With r2SCAN + spin-orbit coupling, we obtain for LiRa4Sb3O12 (Im-3m) a Δ_SO of 0.023 eV, a valence-band spin-splitting energy of 0.00 meV, a spin-splitting coefficient α_VB of 0.00 eV Å, a SOC-induced conduction-band spin splitting of 0.00 meV and a conduction-band spin-splitting coefficient α of 0.00 eV Å.

With r2SCAN + spin-orbit coupling, we obtain for the lithium thallium indium telluride Li₂TlInTe₄ (I-4) a Δ_SO of 0.84 eV, a valence-band spin-splitting energy of 0.00 meV, a spin-splitting coefficient α_VB of 0.10 eV Å, a SOC-induced conduction-band spin splitting of 11 meV and a conduction-band spin-splitting coefficient α of 0.38 eV Å.

Calculations on ordered CdTe₀.₂₅Se₀.₇₅ (P-43m) with r2SCAN + spin-orbit coupling yield a Δ_SO of 0.50 eV, a valence-band spin-splitting energy of 0.00 meV and a SOC-induced conduction-band spin splitting of 0.00 meV.

With r2SCAN + spin-orbit coupling, we obtain for SrYCuSe2S (Cmcm) a Δ_SO of 0.10 eV, a valence-band spin-splitting energy of 0.00 meV, a spin-splitting coefficient α_VB of 0.00 eV Å, a SOC-induced conduction-band spin splitting of 0.00 meV and a conduction-band spin-splitting coefficient α of 0.00 eV Å.

Calculations on the copper scandium selenide CuScSe₂ (P2₁/c) with r2SCAN + spin-orbit coupling yield a Δ_SO of 0.24 eV, a valence-band spin-splitting energy of 0.00 meV, a spin-splitting coefficient α_VB of 0.00 eV Å, a SOC-induced conduction-band spin splitting of 0.00 meV and a conduction-band spin-splitting coefficient α of 0.00 eV Å.

Calculations on the barium silver oxide BaAg₂O₂ (I4₁/amd) with r2SCAN + spin-orbit coupling yield a Δ_SO of 0.24 eV, a valence-band spin-splitting energy of 0.00 meV, a spin-splitting coefficient α_VB of 0.00 eV Å, a SOC-induced conduction-band spin splitting of 0.00 meV and a conduction-band spin-splitting coefficient α of 0.00 eV Å.

With r2SCAN + spin-orbit coupling, we obtain for the sodium magnesium gallium sulfide NaMg₂GaS₄ (I-42m) a Δ_SO of 0.077 eV, a valence-band spin-splitting energy of 0.00 meV and a SOC-induced conduction-band spin splitting of 0.00 meV.

Calculations on the copper gallium telluride CuGa₅Te₈ (C2) with r2SCAN + spin-orbit coupling yield a Δ_SO of 0.52 eV, a valence-band spin-splitting energy of 0.00 meV, a spin-splitting coefficient α_VB of 0.19 eV Å, a SOC-induced conduction-band spin splitting of 6 meV and a conduction-band spin-splitting coefficient α of 0.43 eV Å.

With r2SCAN + spin-orbit coupling, we obtain for the barium strontium calcium sulfide Ba₃SrCa₂S₆ (C2/m) a Δ_SO of 0.12 eV, a valence-band spin-splitting energy of 0.00 meV, a spin-splitting coefficient α_VB of 0.00 eV Å, a SOC-induced conduction-band spin splitting of 0.00 meV and a conduction-band spin-splitting coefficient α of 0.00 eV Å.

With r2SCAN + spin-orbit coupling, we obtain for ordered MgGeAs₁.₅P₀.₅ (C2) a Δ_SO of 0.24 eV, a valence-band spin-splitting energy of 3 meV, a spin-splitting coefficient α_VB of 0.17 eV Å, a SOC-induced conduction-band spin splitting of 1 meV and a conduction-band spin-splitting coefficient α of 0.13 eV Å.

With r2SCAN + spin-orbit coupling, we obtain for CdBeS2 (I-42d) a Δ_SO of 0.077 eV, a valence-band spin-splitting energy of 0.00 meV, a spin-splitting coefficient α_VB of 0.10 eV Å and a SOC-induced conduction-band spin splitting of 0.00 meV.